Calculated properties

According to r2SCAN+rVV10, antimony trifluoride [P4/nmm] has a basal-plane hole effective mass of 0.42 m_0 and a hole mass parallel to the c-axis of 1.7 m_0.
At the r2SCAN+SOC level, CaSnS2 [P21/m] (remark: The undoped crystal's own electrons and holes change the coefficient by 10 μV/K or more up to 10¹⁸ per cm³ at 900 K, and the second set's often at heavier doping and lower temperature too. Those values hang on the gap, and on giving electrons and holes the same relaxation time. r2SCAN usually makes a gap too narrow. HSE06 gives these bands a gap of 0.81 eV) shows a thermopower of the undoped material at 300 K assuming DOS-proportional scattering of -259 uV/K, a thermopower of the undoped material at 600 K assuming DOS-proportional scattering of 8 uV/K and a thermopower of the undoped material at 900 K assuming DOS-proportional scattering of 62 uV/K.
At the r2SCAN+U level, Sc2TiVO6 [R3] (T = 300 K) shows a 3rd-order/2nd-order force ratio in percent for thermal displacements with classical statistics of 15, a four-phonon share of heat-carrying phonon scattering in per cent of 3 and an off-diagonal contribution to lattice thermal conductivity in percent of 3.
According to r2SCAN+rVV10, Pb2InPuBr8 [P2/m] has a b-axis hole mass mh,b of 0.59 m_0, a hole effective mass along a direction 4° from [101] of 1.6 m_0 and a hole effective mass along a direction 6° from [10−1] of 4.8 m_0.